First-principles data

[rSCAN] NbMn (Cmmm) (remark: another spin order may be lower): magnetic moment per formula unit = 2.23 μB
[r²SCAN+rVV10] TbOI (P4/nmm) (remark: 4f moments left out): magnetic moment per formula unit = 0.00 μB
[DFT (r2SCAN)] OsInGa2 (P4_2nm): magnetic moment per formula unit = 0.00 μB
[r²SCAN+U] MnSi2O5 (C2/c): magnetic moment per formula unit = 0.00 μB
[DFT (PBEsol)] Ni4SiGeO8 (F-43m) (remark: doubtful; another spin order may be lower): magnetic moment per formula unit = 8.00 μB
[DFT (PBE)] full-Heusler Ni2HfSn: magnetic moment per formula unit = 0.00 μB
[r²SCAN+D4] Bi2Se2S (R-3m): magnetic moment per formula unit = 0.00 μB
[DFT (PBEsol)] BaTi3Se6 (P-31m): magnetic moment per formula unit = 0.00 μB
[r²SCAN+rVV10] Sn3Se2Br2 (R-3m): magnetic moment per formula unit = 0.00 μB
[r²SCAN+rVV10] Y2CoPt3Si4 (P-4m2) (remark: other calculations of this phase find no net moment): magnetic moment per formula unit = 1.02 μB
[optB86b-vdW] Au2I3Br (P-1): magnetic moment per formula unit = 0.00 μB
[r²SCAN+rVV10] Cs2AgSnBr6 (Fm-3m): magnetic moment per formula unit = 0.00 μB
[r²SCAN+U] manganese(II) antimonate (P321) (remark: the magnetic order is undecided): magnetic moment per formula unit = 1.67 μB
[r²SCAN0] tribarium silicate (Pa-3): magnetic moment per formula unit = 0.00 μB
[DFT (r2SCAN)] Sr3ScHf2O9 (P-3m1): magnetic moment per formula unit = 1.00 μB
[DFT (PBE)] Fe4Cu13Si4 (F-43m) (remark: another spin order may be lower): magnetic moment per formula unit = 6.28 μB
[DFT (r2SCAN)] Ga2Al3B3O12 (P2_1/c): magnetic moment per formula unit = 0.00 μB
[optB86b-vdW] ScInS3 (P3m1): magnetic moment per formula unit = 0.00 μB
[DFT (PBE)] Pt2Au (Fd-3m): magnetic moment per formula unit = 0.00 μB
[r²SCAN+rVV10] ZnSb2 (I-42d): magnetic moment per formula unit = 0.00 μB
[DFT (r2SCAN)] YSc3S6 (C2/m): magnetic moment per formula unit = 0.00 μB
[rev-vdW-DF2] BaSrAs (R-3m): magnetic moment per formula unit = 0.00 μB
[DFT (PBEsol)] Mo4CrAs4 (I4/m): magnetic moment per formula unit = 0.00 μB
[DFT (r2SCAN)] CaIr2B2 (Fddd): magnetic moment per formula unit = 0.00 μB
[r²SCAN+rVV10] niobium(V) oxynitride (Pbca): magnetic moment per formula unit = 0.00 μB
[DFT (r2SCAN)] ScIn2S4 (Imma): magnetic moment per formula unit = 0.00 μB
[DFT (PBE)] cubic RbNiF3 (Pm-3m): magnetic moment per formula unit = 0.00 μB
[DFT (r2SCAN)] cadmium(II) bromide (Pnnm): magnetic moment per formula unit = 0.00 μB
[PBE+U] Li4Fe3CoO8 (C2/m): magnetic moment per formula unit = 15.01 μB
[r²SCAN+U] K2PuW3O12 (R-3m): magnetic moment per formula unit = 0.00 μB
[DFT (r2SCAN)] Li4IrO4 (I4/m): magnetic moment per formula unit = 0.00 μB
[r²SCAN+rVV10] Mn2ZnAl6Sb6Te3 (P31m): magnetic moment per formula unit = 0.00 μB